DFT results

| Crystal | Space group | Functional | Magnetic moment per formula unit [μB] |
|---|---|---|---|
| cubic Cr$_4$Al$_{13}$Ge$_4$ | F-43m | PBE | 1.97 |